Computed values

triclinic NaAg₁₅Al₁₆Se₈S₂₄(13̄2) surface (space group #1) by r²SCAN → surface energy 0.52 J/m2